{"compound": "Ag2MnTeO6", "space_group": "P-31c", "method": "r2SCAN+U", "unit cell volume [Å³]": 254.6, "number of atoms in the cell": 20, "volume per atom [Å³]": 12.73}
{"compound": "Mn₂AsCl", "space_group": "P-6m2, hexagonal", "method": "GGA-PBE", "unit-cell volume [Å³]": 77.40, "number of atoms in the cell": 4}
{"compound": "C₁₈H₁₂", "space_group": "C2/c, monoclinic", "method": "PET-OMAD-S+D3(BJ) (machine-learned potential)", "unit-cell volume (120 atoms) [Å³]": 1068}
{"compound": "LaAgPb", "space_group": "P6₃mc, hexagonal", "method": "GGA-PBEsol", "unit cell volume [Å³]": 158.8, "number of formula units Z": 2, "volume per atom [Å³]": 26.46}
{"compound": "TaMoS₄", "space_group": "P-6m2, hexagonal", "method": "DFT-LDA", "unit cell volume (Z = 1) [Å³]": 104.4}
{"compound": "Sr₂EuSbO₆", "space_group": "R-3, rhombohedral", "method": "r²SCAN", "unit cell volume (hexagonal axes, Z = 3) [Å³]": 434.1}
{"compound": "CuAgZnSiTe₄", "space_group": "I-4, tetragonal", "method": "B3PW91", "unit cell volume (16 atoms) [Å³]": 459.5}
{"compound": "rock-salt ZrN", "space_group": "Fm-3m, cubic", "method": "DFT-LDA", "volume of the conventional unit cell (8 atoms) [Å³]": 92.67, "volume per atom [Å³]": 11.58}
{"compound": "Lu₄Nb₂O₁₁", "space_group": "P-1, triclinic", "method": "GGA-PBE", "volume of the conventional unit cell [Å³]": 215.1, "number of formula units Z": 1, "volume per atom [Å³]": 12.65}
{"compound": "Zn₂PdO₃", "space_group": "P4₂/mmc, tetragonal", "method": "r²SCAN", "cell volume V (36 atoms) [Å³]": 434.2, "volume per atom [Å³]": 12.06}
{"compound": "Li₂TaNbO₆", "space_group": "C2, monoclinic", "method": "GGA-PBE", "cell volume [Å³]": 250.8, "number of formula units Z": 2}
{"compound": "CuNi2Se4", "space_group": "Cmmm", "method": "r²SCAN", "unit cell volume (Z = 4) [Å³]": 509.3, "volume per atom [Å³]": 18.19}